Simulation summary

At the r²SCAN level, PdCr₂V₃ [P4/mmm] shows a volume of the unit cell of 80.28 Å³ and a number of atoms in the cell of 6.

At the GGA-PBEsol level, TcIrSi3 [Pbcn] shows a unit-cell volume (Z = 8) of 558.8 Å³ and a volume per atom of 13.97 Å³.

At the LAK level, V₂CAs MAX phase shows a unit cell volume (8 atoms) of 96.16 Å³.

According to GGA-PBEsol, TiRuWN3 [Pm] has a cell volume of 118.6 Å³ and a number of formula units Z of 2.

According to r²SCAN, Pd₄La₃Ge₄ [Immm] has a cell volume (22 atoms) of 453.4 Å³.

According to MACE-MPA-0 (machine-learned potential), SiGe [P63/mmc] has a unit cell volume of 73.52 Å³ and a number of formula units Z of 2.

According to r²SCAN+U, V₃Ti₂Li₃O₁₀ [P1̄] has a cell volume V (Z = 1) of 183.4 Å³.

According to r²SCAN, AlIrRuSc [F4̄3m] has a volume of the unit cell (16 atoms) of 237.6 Å³.

According to HISS, TaGa2Al3 [P-4m2] has a volume of the unit cell (6 atoms) of 100.5 Å³ and a volume per atom of 16.74 Å³.

According to HSE, BaLaCuSe3 [Cmcm] has a conventional cell volume (Z = 4) of 675.8 Å³.

According to GGA-PBE, SnGeSi₂S₈ [Imm2] has a volume of the conventional unit cell of 503.4 Å³ and a number of atoms in the cell of 24.

At the LAK level, monoclinic perovskite bismuth manganite [C2/c] shows a volume of the unit cell (40 atoms) of 516.0 Å³.

At the r²SCAN level, TaInSe₂ [P6̄m2] shows a unit-cell volume of 91.00 Å³ and a number of atoms in the cell of 4.

According to r²SCAN+rVV10, Fe₅Hf [F4̄3m] has a cell volume V (24 atoms) of 316.4 Å³.

At the GGA-PBEsol level, silicon carbide [R3̄m] shows a unit-cell volume (hexagonal axes) of 131.6 Å³ and a number of formula units Z of 6.

At the r²SCAN level, Cr₄Mo₃V₂ [P3̄m1] shows a unit cell volume (9 atoms) of 122.3 Å³.